Calculated properties

Task: estimate the PW91 result for lithium indium diselenide (LiInSe2) [I4/mcm, No. 140].
Answer: volume of the unit cell (16 atoms) 393.0 Å³ and volume per atom 24.56 Å³

Task: estimate the PET-MAD-S 1.6 (machine-learned potential) result for chalcopyrite copper gallium telluride.
Answer: unit cell volume 438.8 Å³ and number of formula units Z 4

Task: estimate the r²SCAN result for LiCuFe2S4 [I-4, No. 82].
Answer: cell volume 299.2 Å³ and number of formula units Z 2

Q: What does r²SCAN give for RaAu2 [P6/mmm, No. 191]?
A: The volume of the conventional unit cell (Z = 1) is 90.18 Å³.

Q: What does GGA-PBEsol give for Sc3Zr2TiCo6 [Cmmm, No. 65]?
A: The volume of the unit cell (Z = 2) is 352.8 Å³.

Task: estimate the GGA-PBE result for TaNbCN [P3m1, No. 156].
Answer: unit cell volume 44.98 Å³ and number of formula units Z 1

Task: estimate the r²SCAN+rVV10 result for Cs4PtAu3 [P-6m2, No. 187].
Answer: cell volume (Z = 1) 305.8 Å³ and volume per atom 38.22 Å³

Q: What does r²SCAN give for Bi5Al3Br12 [R-3c, No. 167]?
A: The unit cell volume (hexagonal axes) is 4193 Å³ and the number of formula units Z is 6.